Formula	Space group	Method	Result	lab value
Hf4ZrC4	P-1	r2SCAN	shear modulus 153 GPa; Young's modulus 366 GPa	-
Ba<sub>3</sub>ZnGa	Cmcm, no. 63	r2SCAN+rVV10	shear modulus 11.8 GPa; Young's modulus 28.8 GPa; Poisson ratio 0.22; density 4.70 g/cm³; hydrostatic bulk modulus 16.9 GPa; universal anisotropy index 0.55	-
LaGa<sub>2</sub>Al	C2/m, no. 12	r2SCAN	shear modulus 56.1 GPa; Young's modulus 135 GPa; Poisson ratio 0.20; density 5.83 g/cm³; hydrostatic bulk modulus 75.7 GPa; universal anisotropy index 0.34	-
Ta3Fe	Pm-3n	r2SCAN	shear modulus 92.3 GPa; Young's modulus 239 GPa; Poisson ratio 0.29; density 15.1 g/cm³; hydrostatic bulk modulus 194 GPa; universal anisotropy index 0.77	-
VMn4Ga	C2/m	r2SCAN	shear modulus 60.4 GPa; Young's modulus 148 GPa; Poisson ratio 0.23; density 6.58 g/cm³; hydrostatic bulk modulus 90.3 GPa; universal anisotropy index 2.3	-
LaYNiIr	Amm2, no. 38	r2SCAN	shear modulus 26.8 GPa; Young's modulus 72.7 GPa; Poisson ratio 0.35; density 9.01 g/cm³; hydrostatic bulk modulus 82.2 GPa; universal anisotropy index 0.68	-
ordered W<sub>0.5</sub>Mo<sub>0.5</sub>Te<sub>1.5</sub>Se<sub>0.5</sub>	P3m1, no. 156	r2SCAN+rVV10	shear modulus 32.6 GPa; Young's modulus 78.1 GPa; Poisson ratio 0.20; density 8.44 g/cm³; hydrostatic bulk modulus 35.3 GPa; universal anisotropy index 2.4	-
Co<sub>2</sub>Ir	Cm, no. 8	r2SCAN	shear modulus 120 GPa; Young's modulus 312 GPa; Poisson ratio 0.30; density 14.1 g/cm³; hydrostatic bulk modulus 261 GPa; universal anisotropy index 0.18	-
MgNi7As2	I4/mmm	r2SCAN	shear modulus 59.1 GPa; Young's modulus 158 GPa; Poisson ratio 0.34; density 7.71 g/cm³; hydrostatic bulk modulus 161 GPa; universal anisotropy index 0.71	-
ZrNiRu2B	P4/mmm	r2SCAN	shear modulus 119 GPa; Young's modulus 304 GPa; Poisson ratio 0.28; density 9.16 g/cm³; hydrostatic bulk modulus 233 GPa; universal anisotropy index 0.33	-
Mn<sub>2</sub>HfTe<sub>4</sub>	C2/m, no. 12	r2SCAN+rVV10	shear modulus 25.8 GPa; Young's modulus 65.3 GPa; Poisson ratio 0.27; density 7.06 g/cm³; hydrostatic bulk modulus 46.4 GPa; universal anisotropy index 0.26	-
Zr<sub>2</sub>In<sub>9</sub>	P-3m1, no. 164	r2SCAN	shear modulus 26.3 GPa; Young's modulus 69.2 GPa; Poisson ratio 0.32; density 7.62 g/cm³; hydrostatic bulk modulus 60.6 GPa; universal anisotropy index 0.24	-
Ag<sub>3</sub>AuS<sub>2</sub>	R32, no. 155	r2SCAN	shear modulus 4.9 GPa; Young's modulus 14.3 GPa; Poisson ratio 0.45; density 6.81 g/cm³; hydrostatic bulk modulus 46.8 GPa; universal anisotropy index 6.8	Ag3AuS2 (uytenbogaardtite, R-3c): density 8.3 g/cm³
Sr<sub>4</sub>Cu<sub>2</sub>O<sub>7</sub>	P2<sub>1</sub>/c, no. 14	r2SCAN	shear modulus 60.6 GPa; Young's modulus 153 GPa; Poisson ratio 0.26; density 5.45 g/cm³; hydrostatic bulk modulus 105 GPa; universal anisotropy index 0.20	-
MnCu<sub>3</sub>	Pm-3m, no. 221	r2SCAN	shear modulus 53 GPa; Young's modulus 142 GPa	-
Gd<sub>12</sub>Co<sub>6</sub>Pb	Im-3, no. 204	r2SCAN	shear modulus 27 GPa; Young's modulus 68 GPa	-